First-principles data

[r2SCAN+rVV10] Bi4As3S in Pm: stiffness matrix element C44 = 20.3 GPa, stiffness matrix element C55 = 25.1 GPa, stiffness matrix element C66 = 14.4 GPa, stiffness matrix element C15 = -18.6 GPa, stiffness matrix element C25 = 19.7 GPa, stiffness matrix element C35 = -3.0 GPa
[r2SCAN+U shifted to the HSE06 gap] LuMnO3 in P63cm: calculated E_onset − Eg = 0.01 eV, E_onset (direct absorption, α = 10/μm) = 3.96 eV, direct-transition absorption coefficient α(589 nm) = 0.00 per μm, ideal solar cell efficiency for a 0.5 μm thick absorber with direct absorption only = 9.5 %
[r²SCAN] SrMg2Ir2B in P4/mmm: modulus of rigidity (G) = 62.0 GPa, Young modulus = 152 GPa, Poisson's ratio σ = 0.23, theoretical density = 7.89 g/cm^3, incompressibility K = 81.2 GPa, universal elastic anisotropy index = 1.0
[r2SCAN+U] MnUO4 in Imma, at 300 K: a-axis lattice thermal conductivity = 6.5 W/m·K, lattice thermal conductivity along [010] = 8.4 W/m·K, lattice part of the thermal conductivity along c = 5.3 W/m·K
[r2SCAN+rVV10 with HSE06 band edges] Ibam SiS2(010) on Cmcm Sr3Sn2O7(100): VBM of the film relative to the substrate = -1.76 eV, CBM of the film relative to the substrate = -2.02 eV
[HSE06] barium zinc diphosphate (BaZnP2O7) in P-1, (100) slab, O termination above O and BaZnO, from the bulk band edges: CBM depth below vacuum = 1.61 eV
[r²SCAN] K2BO3 in P63/mmc: average electron effective mass = 7.60 mₑ
[PBEsol+DMFT at 600 K with a fixed double counting, paramagnetic] Pd13Te2 in P-1: DMFT-calculated electronic gap of the paramagnet = 0.0 eV, correlation-induced mass enhancement calculated with DMFT = 1.10, γ_DMFT per f.u. = 21.2 mJ/(mol K²), largest equal-time local moment ⟨m_z²⟩^(1/2) from dynamical mean-field theory (DMFT) = 0.69 μ_B, maximum persistent local magnetic moment along one axis in the paramagnetic state (DMFT) = 0.00 μ_B
[r²SCAN] WMo6 in I4/mmm: EFG tensor eigenvalue Vzz for W = -1.10 ×10²¹ V/m², EFG asymmetry parameter η at the W site = 0.00
[r2SCAN+rVV10 shifted to the HSE06 gap] La2Br5 in P21/m: refractive index n for 589 nm light polarised at 45° to the c axis = 1.91, b-axis refractive index at 589 nm = 2.00, n (λ = 589 nm, E at 44° to a) = 2.02
[r²SCAN] Rh2Ni3 in Immm, (100) plane strained biaxially by -0.5%: maximum first-shell bond length around nickel = 2.616 angstrom, perpendicular strain ε⊥ along the (100) normal = 0.362 %
[r2SCAN+U] BiCu2O2(AsO4) in Pnma: energy above the ground-state hull = 6 meV atom⁻¹, theoretical density = 6.78 g/cm^3, heat of formation with spin-orbit effects included = -1.188 eV atom⁻¹